First-principles data

* C10H8N2S in P-1: rVV10 mean electron mass 2.57 m_e
* K3Ca2WO6 (potassium calcium tungsten oxide) in C2/m: HSE06 sizes of the largest moments within atomic spheres (W) 0.43 μB
* D03 Fe3Si(111)/trigonal AgScSe2(0001) interface: r2SCAN+rVV10 (remark: this method failed a lab check: work of separation) work of separation 2.32 J/m²
* CoAlCr4S8 (cobalt aluminum chromium sulfide) in F-43m: r²SCAN field gradient Vzz (Co) -2.59 ×10²¹ V/m², field gradient's asymmetry (Co) 0.00, quadrupole coupling size (Co) 26.3 MHz, highest NQR line (Co) 5.65 MHz, field gradient Vzz (Al) 0.23 ×10²¹ V/m², field gradient's asymmetry (Al) 0.00
* TiPdAl in P63/mmc: r²SCAN net moment 0.00 μB/atom
* Ta4C3P in R-3m: HSE06 bulk modulus 294 GPa
* KPt2S3 in R-3m, Br on S's site: r2SCAN with HSE06 band edges transition level above valence band (+1/0) 1.20 eV, transition level below conduction band (+1/0) 0.92 eV, transition level above valence band (0/-1) 1.83 eV, transition level below conduction band (0/-1) 0.29 eV
* Au2Pb intermetallic in Fd-3m, -1% biaxial strain parallel to (001): PBEsol lowest optical phonon at the zone centre (negative if imaginary) -28.79 cm⁻¹
* RhAgZn6 in Pmm2: r²SCAN interband ε2 (3 eV) 18, interband ε2 (5 eV) 6.3
* YSc intermetallic in Pmma: r²SCAN bulk modulus 47 GPa
* Cu4BrCl5 in Pmmn: r2SCAN shifted to the HSE06 gap theoretical onset above band gap 0.09 eV, onset of direct absorption at 10 per μm 0.41 eV, direct absorption at 589 nm 7.5 per μm, efficiency of an ideal solar cell 0.5 μm thick by direct absorption 4.6 %
* YIn3S6 (yttrium indium sulfide) in P2_1/m, antisite In on the S sublattice (In_{S}), 2e (0.1, 0.25, 0.45): r2SCAN with HSE06 band edges (remark: further charges may be stable; From another starting structure this defect rearranged the whole cell, so a lower form exists, its energies are upper limits, and its levels may be wrong) unpaired electrons (charge +3) 0.00, unpaired electrons (charge +2) 1, unpaired electrons (charge 0) 1, unpaired electrons (charge -1) 0.00
* Sc4AsSe2S in P2/m: r²SCAN elastic constant (C11) 163 GPa, elastic constant (C12) 49.7 GPa, elastic constant (C13) 62.3 GPa, elastic constant (C22) 161 GPa, elastic constant (C23) 62.7 GPa, elastic constant (C33) 147 GPa
* L12 VIr3(111) slab, sites: 1: RPA, on RPBE's structures adsorption energy of H2O in the RPA -0.74 eV, adsorption energy of NH3 in the RPA -1.07 eV, adsorption energy of H2O less that of NH3 in the RPA 0.33 eV
* Zr6BSb2 in P-62m: r²SCAN theoretical band gap with spin-orbit coupling 0.00 eV
* Mg16FeAl12 intermetallic in R3m: r²SCAN energy of formation 0.01 eV/atom